DFT results

formula	case	theory	binding energy of the complex (Ti_Hf× + Y_Hf× ⇌ (Ti_Hf–Y_Hf)×, positive means attraction) [eV]	binding energy of the complex (Ti_Hf× + Y_Hf′ ⇌ (Ti_Hf–Y_Hf)′, positive means attraction) [eV]	binding energy of the complex (Ti_Hf′ + Y_Hf′ ⇌ (Ti_Hf–Y_Hf)′′, positive means attraction) [eV]	binding energy of the complex (Ti_Hf′′ + Y_Hf′ ⇌ (Ti_Hf–Y_Hf)′′′, positive means attraction) [eV]
monoclinic HfO2	Y–Ti complex (Y_Hf–Ti_Hf)	PBE0	0.38	0.19	-0.14	-0.37